First-principles data

| Formula | Symmetry | Method | Remark | Result |
|---|---|---|---|---|
| NiAs-type IrSn | - | LAK | - | unit-cell volume 80.85 Å³; number of formula units Z 2 |
| EuBrCl | P4/nmm | r²SCAN+rVV10 | - | unit-cell volume 178.6 Å³; number of atoms in the cell 6; volume per atom 29.77 Å³ |
| Nd₂Mn₂O₇ | P2₁, no. 4 | r²SCAN+U | - | unit-cell volume 514.8 Å³; number of atoms in the cell 44 |
| Cs₂CO₃ | P2₁/c, no. 14 | r²SCAN+rVV10 | it relaxed far from the starting structure | unit-cell volume 486.5 Å³; number of atoms in the cell 24; volume per atom 20.27 Å³ |
| CdTiTeO₆ | P312, no. 149 | HSE | - | unit-cell volume 111.1 Å³; number of atoms in the cell 9; volume per atom 12.35 Å³ |
| Ti₃Mo₂Si₂C₇ | R3m, no. 160 | SevenNet-l3i5 (machine-learned potential) | - | unit-cell volume (hexagonal axes) 519.6 Å³; number of atoms in the cell 42 |
| In₂Al₅GaAs₅N₃ | Pm, no. 6 | PET-MAD-S 1.6 (machine-learned potential) | - | unit-cell volume 295.0 Å³; number of atoms in the cell 16 |
| Ti₄Fe | I4/m, no. 87 | AM05 | - | unit-cell volume (10 atoms) 148.8 Å³; volume per atom 14.88 Å³ |
| Tl₃CdBi | P2₁/m, no. 11 | r²SCAN | - | unit-cell volume (10 atoms) 292.7 Å³ |
| V4InSn7 | Amm2 | r²SCAN | - | unit-cell volume 518.4 Å³; number of formula units Z 2; volume per atom 21.60 Å³ |
| Mg₂CdZnO₄ | P4/mmm, no. 123 | GGA-PBE | - | unit-cell volume 89.10 Å³; number of formula units Z 1 |
| Nb₃CN₂ | R32, no. 155 | MACE-MPA-0 (machine-learned potential) | - | unit-cell volume (hexagonal axes) 201.4 Å³; number of atoms in the cell 18 |
| Nb5Co | Cmmm | GGA-PBEsol | - | unit-cell volume (12 atoms) 194.3 Å³ |
| Hf₄WSi₅ | R3̄m, no. 166 | GGA-PBEsol | - | unit-cell volume (hexagonal axes, Z = 3) 537.4 Å³ |
| CuAl₅ | P2/m, no. 10 | r²SCAN | - | unit-cell volume 90.69 Å³; number of atoms in the cell 6 |
| Cs₂InBiI₆ | Fm3̄m, no. 225 | PET-OMat-S (machine-learned potential) | - | unit-cell volume (Z = 4) 2089 Å³; volume per atom 52.22 Å³ |